DFT results

Formula, Space group, Method, Result
tetragonal Sc₂Rh₅ZnB₂ (scandium rhodium zinc boride), P4/mmm, DFT (r2SCAN), net magnetization 0.0 μB/atom
tetragonal Na₂AuSbS₄, I4̄2m, DFT (r2SCAN), V/N 26 Å³/atom